Computed values

Within DFT-r2SCAN, CeH4Pu in P4/mmm is found to have a magnetic moment of 0.00 μB per atom.
Within DFT-r2SCAN, CoGeSr in I4_1md is found to have a magnetic moment of 0.00 μB per atom.
Within DFT-r2SCAN, AgBi6O4(AsO4)4 in P-1 is found to have a magnetic moment of 0.03 μB per atom.
TiVI6 in P-31m was studied in r2SCAN+U+rVV10, where its magnetic moment equals 0.00 μB per atom.
Ti8MnCu3 in P4/mmm was studied in DFT-r2SCAN, where its magnetic moment equals 0.25 μB per atom.
AsCuKO4 in I-4 was studied in r2SCAN+U, where its magnetic moment equals 0.14 μB per atom.
In the lab, unstrained FeV (CuZn type, Pm-3m) shows a saturation moment per atom of 0.49 μB (0 K, ordered state). CsCl-type FeV (ε_biax = -2% in the (001) plane) was studied in DFT (LDA), where its magnetic moment equals 0.31 μB per atom.
Within DFT-r2SCAN, K2NpO6Ta in Fm-3m is found to have a magnetic moment of 0.00 μB per atom.
Within HSE03, Ge2Mn2Tm in I4/mmm (ε_biax = +1.5% in the (110) plane) is found to have a magnetic moment of 1.91 μB per atom.
CaCu6O8 in Fm-3m was studied in DFT-r2SCAN, where its magnetic moment equals 0.13 μB per atom.
YNiRuIrPdZn in P21/c was studied in DFT-r2SCAN, where its magnetic moment equals 0.00 μB per atom.
CsGdMgSe3 in Cmcm was studied in r2SCAN+rVV10, where its magnetic moment equals 0.00 μB per atom.
GeSn2 in Cc was studied in DFT-r2SCAN, where its magnetic moment equals 0.00 μB per atom.
Mg4HgS5 in R-3m was studied in r2SCAN+rVV10, where its magnetic moment equals 0.00 μB per atom.
B2S4Sn in Cccm was studied in r2SCAN+rVV10, where its magnetic moment equals 0.00 μB per atom.
FeIr3Pd3Pt in Pmm2 (at the lattice parameters of FePtPd3Ni3) was studied in GAM, where its magnetic moment equals 0.48 μB per atom.